Q: What does r²SCAN+U give for CaCrP4O12 (space group C2/c)?
A: The magnitude of e²qQ/h at the Cr site is 22.8 MHz and the highest Cr NQR frequency is 11.4 MHz.

Task: estimate the r2SCAN meta-GGA result for TaNbO5 (space group Cc).
Answer: magnitude of e²qQ/h at the Nb site 127 MHz and highest Nb NQR frequency 21.0 MHz

Q: What does r2SCAN meta-GGA give for intermetallic TaIrAu (space group Imm2)?
A: The magnitude of e²qQ/h at the Ta site is 211 MHz and the highest Ta NQR frequency is 40.6 MHz.

Task: estimate the r²SCAN+rVV10 result for AlNb4Te4Se4 (space group F-43m).
Answer: magnitude of e²qQ/h at the Nb site 29.1 MHz, highest Nb NQR frequency 4.78 MHz, Te-site V_zz 15.7 ×10²¹ V/m², Te quadrupolar asymmetry parameter η_Q 0.00, Se-site V_zz -3.35 ×10²¹ V/m² and Se quadrupolar asymmetry parameter η_Q 0.44

Q: What does r²SCAN+rVV10 give for RbCuZrTe3 (space group P21/m)?
A: The magnitude of e²qQ/h at the Cu site is 11.0 MHz, the highest Cu NQR frequency is 5.49 MHz, the Zr-site V_zz is -3.86 ×10²¹ V/m², the Zr quadrupolar asymmetry parameter η_Q is 0.05, the magnitude of e²qQ/h at the Zr site is 16.4 MHz and the highest Zr NQR frequency is 4.93 MHz.

Q: What does r2SCAN meta-GGA give for SrZr(PO4)2 (space group C2/m)?
A: The magnitude of e²qQ/h at the Zr site is 37.3 MHz, the highest Zr NQR frequency is 10.9 MHz, the P-site V_zz is -3.18 ×10²¹ V/m² and the P quadrupolar asymmetry parameter η_Q is 0.04.

Task: estimate the r2SCAN meta-GGA result for Ba2CuIO6 (space group I4/mmm).
Answer: magnitude of e²qQ/h at the Cu site 7.48 MHz, highest Cu NQR frequency 3.74 MHz, I-site V_zz 1.14 ×10²¹ V/m², I quadrupolar asymmetry parameter η_Q 0.00, magnitude of e²qQ/h at the I site 18.9 MHz and highest I NQR frequency 5.67 MHz

Q: What does r2SCAN meta-GGA give for intermetallic SrPt5Ga2 (space group Immm)?
A: The magnitude of e²qQ/h at the Ga site is 26.1 MHz and the highest Ga NQR frequency is 15.0 MHz.

Task: estimate the r2SCAN meta-GGA result for Sc5Sb2As (space group Pnma).
Answer: magnitude of e²qQ/h at the As site 34.1 MHz and highest As NQR frequency 17.2 MHz

Q: What does r2SCAN meta-GGA give for LaCuGe (space group P-6m2)?
A: The magnitude of e²qQ/h at the Cu site is 50.0 MHz, the highest Cu NQR frequency is 25.0 MHz, the Ge-site V_zz is -1.26 ×10²¹ V/m², the Ge quadrupolar asymmetry parameter η_Q is 0.00, the magnitude of e²qQ/h at the Ge site is 5.97 MHz and the highest Ge NQR frequency is 0.995 MHz.

Task: estimate the r2SCAN meta-GGA result for MgRuB4 (space group Pbam).
Answer: magnitude of e²qQ/h at the Ru site 13.3 MHz and highest Ru NQR frequency 3.80 MHz

Q: What does r2SCAN meta-GGA give for intermetallic CaAu5In2 (space group Immm)?
A: The magnitude of e²qQ/h at the In site is 211 MHz and the highest In NQR frequency is 32.2 MHz.

Q: What does r²SCAN+U give for Li3Cr3SiO8 (space group R-3m)?
A: The magnitude of e²qQ/h at the Cr site is 7.87 MHz, the highest Cr NQR frequency is 4.08 MHz, the Si-site V_zz is 0.65 ×10²¹ V/m² and the Si quadrupolar asymmetry parameter η_Q is 0.07.

Task: estimate the r2SCAN meta-GGA result for TiMnCo2Ir2Ga2 (space group P-4m2).
Answer: magnitude of e²qQ/h at the Mn site 2.39 MHz, highest Mn NQR frequency 0.716 MHz, Co-site V_zz -1.67 ×10²¹ V/m², magnitude of e²qQ/h at the Co site 16.9 MHz and highest Co NQR frequency 3.62 MHz

Task: estimate the r2SCAN meta-GGA result for LaPdSbH (space group P3m1).
Answer: magnitude of e²qQ/h at the Pd site 46.4 MHz, highest Pd NQR frequency 13.9 MHz, Sb-site V_zz -7.86 ×10²¹ V/m², Sb quadrupolar asymmetry parameter η_Q 0.00, magnitude of e²qQ/h at the Sb site 103 MHz and highest Sb NQR frequency 31.0 MHz

Q: What does r²SCAN+U give for CoMo2Sb2O10 (space group C2/c)?
A: The magnitude of e²qQ/h at the Mo site is 4.72 MHz, the highest Mo NQR frequency is 1.30 MHz, the Sb-site V_zz is -39.2 ×10²¹ V/m², the Sb quadrupolar asymmetry parameter η_Q is 0.17, the magnitude of e²qQ/h at the Sb site is 515 MHz and the highest Sb NQR frequency is 154 MHz.